{"compound": "TiNbZn", "space_group": "Imm2", "system": "on the lattice of TiNbAl", "method": "r2SCAN", "λe-ph": 0.390, "electronic mean free path ℓ at 300 K [nm]": 4.634}
{"compound": "Ag2PtCu2Al3", "space_group": "Cmm2", "system": "on the lattice of Ir2PtCu2Al3", "method": "PBEsol", "λe-ph": 0.341, "electronic mean free path ℓ at 300 K [nm]": 12.19}
{"compound": "La2ZnSi", "space_group": "Amm2", "system": "on the lattice of La2AlSi", "method": "r2SCAN", "remark": "doubtful", "λe-ph": 0.564, "electronic mean free path ℓ at 300 K [nm]": 2.706}
{"compound": "ZrIn6", "space_group": "Fm-3m", "method": "PBEsol", "remark": "doubtful: two programs disagree under PBEsol", "λe-ph": 0.973}